First-principles data

Compound; Symmetry; Functional; Remark; Result
Hf4MgN2O; P-6m2; SevenNet-0 (machine-learned potential); -; "unit cell volume 120.3 Å³; number of atoms in the cell 8"
HfRu4Zn2Ge; #123; DFT-r2SCAN; -; unit cell volume (Z = 1) 113.8 Å³
NaAuTe; P63/mmc; DFT-r2SCAN; -; "unit cell volume 160.1 Å³; number of atoms in the cell 6; volume per atom 26.68 Å³"
TaNbN2; #187; DFT-PBEsol; -; "unit cell volume 41.71 Å³; number of formula units Z 1"
Fe6CoPdNi2; #99; PET-OMat-S (machine-learned potential); -; "unit cell volume 119.6 Å³; number of formula units Z 1"
Pb3HfTi2O9; P-3m1; vdW-DF-cx; -; unit cell volume (15 atoms) 192.3 Å³
Li2AlBS4; I-4; DFT-HSE06; -; unit cell volume (Z = 2) 276.3 Å³
GeZrSi2O8; #119; MACE-MPA-0 (machine-learned potential); -; "unit cell volume 251.2 Å³; number of atoms in the cell 24"
NaNbTe2; P-6m2; DFT-r2SCAN; -; "unit cell volume 102.8 Å³; number of atoms in the cell 4"
Pd3Zn2O8; #12; MACE-MPA-0 (machine-learned potential); -; unit cell volume (26 atoms) 305.9 Å³
Rb2KNb3O9; #156; DFT-r2SCAN; -; "unit cell volume (Z = 1) 202.1 Å³; volume per atom 13.47 Å³"
Mg6GaAl; Amm2; r2SCAN+rVV10; -; "unit cell volume 326.5 Å³; number of atoms in the cell 16"
GaAl3PAs3; #160; DFT-PBEsol; -; "unit cell volume (hexagonal axes) 531.9 Å³; number of formula units Z 3"
Pt2Ge2TeS; #4; vdW-DF3-opt2; -; unit cell volume (12 atoms) 229.0 Å³
BaMgRu2O8; #82; DFT-PBEsol; -; "unit cell volume 322.9 Å³; number of formula units Z 2"
beta-Sb2Te3; -; PBE+D4; -; "unit cell volume 636.0 Å³; number of atoms in the cell 20; volume per atom 31.80 Å³"
Ca2PbSe3; Immm; r2SCAN+rVV10; -; "unit cell volume 324.1 Å³; number of formula units Z 2"
Ni9Se8; Fm-3m; DFT-r2SCAN; -; "unit cell volume 1153 Å³; number of atoms in the cell 68; volume per atom 16.95 Å³"
KCuZnTe2; #8; r2SCAN+rVV10; -; "unit cell volume (10 atoms) 266.2 Å³; volume per atom 26.62 Å³"
Ba2Ir3O9; #197; DFT-r2SCAN; -; "unit cell volume 844.5 Å³; number of atoms in the cell 56"
CaLi2ZrS4; #7; DFT-PBEsol; -; unit cell volume (Z = 2) 303.6 Å³
YNi2; Fd-3m; TM; -; unit cell volume (Z = 8) 357.4 Å³
CuCoF3; R-3c; PBE+U; -; unit cell volume (hexagonal axes, 30 atoms) 363.0 Å³
monoclinic NiP2; -; HSE06+D3; D3 may have made this false; "unit cell volume 166.4 Å³; number of atoms in the cell 12"